crystal  symmetry  theory  result
Mg2MnIr5B2  P4/mbm  r²SCAN  Mn 3d partial density of states at the Fermi level per eV per Mn atom 0.41; Ir 5d partial density of states at the Fermi level per eV per Ir atom 0.30; B 2p partial density of states at the Fermi level per eV per B atom 0.18
orthorhombic MgPd14Ag  Amm2, No. 38  r²SCAN  Pd 4d partial density of states at the Fermi level per eV per Pd atom 1.09; Ag 4d partial density of states at the Fermi level per eV per Ag atom 0.082
rhombohedral Ca2Ni3Rh  R-3m, No. 166  r²SCAN  Ca 3d partial density of states at the Fermi level per eV per Ca atom 0.097; Ni 3d partial density of states at the Fermi level per eV per Ni atom 0.71; Rh 4d partial density of states at the Fermi level per eV per Rh atom 0.55
cubic TiAl3  -  r²SCAN  Ti 3d partial density of states at the Fermi level per eV per Ti atom 1.36; Al 3p partial density of states at the Fermi level per eV per Al atom 0.17
Cu2Cr3AsS8  R-3m  r²SCAN  Cu 3d partial density of states at the Fermi level per eV per Cu atom 0.59; Cr 3d partial density of states at the Fermi level per eV per Cr atom 0.28; As 4s partial density of states at the Fermi level per eV per As atom 0.16; As 4p partial density of states at the Fermi level per eV per As atom 0.052; S 3p partial density of states at the Fermi level per eV per S atom 0.39
Ti3IrO  Cmcm  r²SCAN  Ti 3d partial density of states at the Fermi level per eV per Ti atom 0.89; Ir 5d partial density of states at the Fermi level per eV per Ir atom 0.35; O 2p partial density of states at the Fermi level per eV per O atom 0.055
monoclinic K4Au8Ga  C2/m, No. 12  r²SCAN  Au 5d partial density of states at the Fermi level per eV per Au atom 0.063; Ga 4s partial density of states at the Fermi level per eV per Ga atom 0.057; Ga 4p partial density of states at the Fermi level per eV per Ga atom 0.35
monoclinic Sr2PdP3  P21/c, No. 14  r²SCAN  Sr 4d partial density of states at the Fermi level per eV per Sr atom 0.25; Pd 4d partial density of states at the Fermi level per eV per Pd atom 0.36; P 3p partial density of states at the Fermi level per eV per P atom 0.47
tetragonal ScHfIr6  P4/mmm, No. 123  r²SCAN  Sc 3d partial density of states at the Fermi level per eV per Sc atom 0.58; Hf 5d partial density of states at the Fermi level per eV per Hf atom 0.61; Ir 5d partial density of states at the Fermi level per eV per Ir atom 0.90
monoclinic PdCu4Zn  C2/m, No. 12  r²SCAN  Pd 4d partial density of states at the Fermi level per eV per Pd atom 0.18; Cu 3d partial density of states at the Fermi level per eV per Cu atom 0.083; Zn 3d partial density of states at the Fermi level per eV per Zn atom 0.006
tetragonal Pd2ZrAl  P4/mmm, No. 123  r²SCAN  Pd 4d partial density of states at the Fermi level per eV per Pd atom 0.22; Zr 4d partial density of states at the Fermi level per eV per Zr atom 1.01; Al 3p partial density of states at the Fermi level per eV per Al atom 0.26
tetragonal LaMg4Ge2  P42/mnm, No. 136  r²SCAN  La 5d partial density of states at the Fermi level per eV per La atom 0.87; La 4f partial density of states at the Fermi level per eV per La atom 0.078; Ge 4s partial density of states at the Fermi level per eV per Ge atom 0.021; Ge 4p partial density of states at the Fermi level per eV per Ge atom 0.15